- La2YPd2AgIn3 in Amm2, #38: r²SCAN PDOS(EF) of lanthanum 5d orbitals per eV per atom of La 0.77, PDOS(EF) of lanthanum 4f orbitals per eV per atom of La 0.094, PDOS(EF) of yttrium 4d orbitals per eV per atom of Y 0.70, PDOS(EF) of palladium 4d orbitals per eV per atom of Pd 0.13, PDOS(EF) of silver 4d orbitals per eV per atom of Ag 0.053, PDOS(EF) of indium 5s orbitals per eV per atom of In 0.033
- Li8Sb2Se in Immm: r²SCAN electron band mass 0.44 m_0
- BeAl2SnAs4 in I-42m, #121, temperature: 300: Boltzmann equation in PET-MAD, on a structure that the potential relaxed and DFT didn't direction-averaged lattice thermal conductivity at room temperature from the phonon BTE with a machine-learning interatomic potential 35.89 W/mK, κph at room temperature along the most thermally conductive direction, from the BTE using a machine learning potential (MLP) 37.33 W/mK, phonon thermal conductivity κph in the direction where it is lowest, from the Boltzmann equation with an ML potential at room temperature 33.01 W/mK, highest-to-lowest directional ratio of lattice thermal conductivity κl at room temperature obtained by solving the BTE with a machine learning potential (MLP) 1.13, direction-averaged LTC in the isotopically pure limit at room temperature (MLP-based phonon BTE) 38.16 W/mK, average phonon broadening relative to mode frequency at room temperature from the BTE with a machine-learning force field 0.34 %
- KTlCuBr4 in P2_1/m, #11: HSE largest magnitude of the magnetisation integrated over one Cu-centred atomic sphere 0.54 Bohr magnetons, largest magnitude of the magnetisation integrated over one Br-centred atomic sphere 0.11 Bohr magnetons
- ordered BaSe0.2S0.8 in Immm, #71, calculated at 300 K: r2SCAN+rVV10 phonon thermal conductivity in the a direction inside one 100 nm grain 3.1 W/mK, b-axis κph within one 100 nm crystallite 3.0 W/mK, lattice thermal conductivity along the c axis within a single 100 nm grain 2.3 W/mK
- ordered CdS0.75Se0.25 in P-4m2, #115: HSE calculated energy gap 1.91 eV
- Tm on CdSe(0001): r2SCAN with HSE06 band edges (remark: this method failed a lab check: a barrier's change between two contacts on one III–V crystal; this method failed a lab check: a barrier's change between two nitrides or other such compounds on Si or Ge; 4f levels left out) n-type Schottky barrier -0.55 eV, p-type Schottky barrier 1.97 eV
- Ca3MgS4 in P4/mmm: G0W0@r2SCAN calculated direct bandgap Eg,dir (G0W0 with SOC) 4.42 eV, calculated ΔEg (direct minus fundamental, SOC-corrected G0W0) 0.00 eV
- CaN4 in I4_1/amd, #141: r2SCAN+rVV10 V/N 14.9 Å³/atom
- TlNiInBr6 in P312, #149: HSE calculated energy gap 3.02 eV
- YWO4Br in P-1, #2: r²SCAN second-order elastic constant C44 14.0 GPa, second-order elastic constant C55 26.4 GPa, second-order elastic constant C66 16.6 GPa, second-order elastic constant C14 -2.1 GPa, second-order elastic constant C15 5.2 GPa, second-order elastic constant C16 4.7 GPa
- AsS2 in C2, #5, nanosheet, 2-layer slab: r2SCAN+D3(BJ)-ATM calculated energy gap 2.19 eV
- Ca2ZnAs2 in Cmc2_1, #36: r²SCAN hydrostatic pressure coefficient of the energy gap -27.2 meV/GPa, calculated V(dE_g/dV) 1.37 eV, calculated dE_g^dir/d ln V -2.16 eV, inverse volume compressibility 50.3 GPa
- W3MoTe6Se2 in P3m1, #156: r2SCAN+rVV10 in-plane electron effective mass m*ab 0.31 m_0
- cesium triiodogermanate in R3m, #160: r2SCAN and r2SCAN+rVV10 highest linear electro-optical (Pockels) coefficient 65.4 pm/V, largest EO figure of merit n³r 1163 pm/V, max. EO figure of merit n³r/εr (εr parallel to the field) 66.4 pm/V
- sinoite (disilicon dinitride oxide), complex formed by an aluminum atom occupying a silicon lattice site and a fluorine atom occupying an oxygen lattice site: r²SCAN charge-state transition level (0/−2) referenced to the VBM 4.17 eV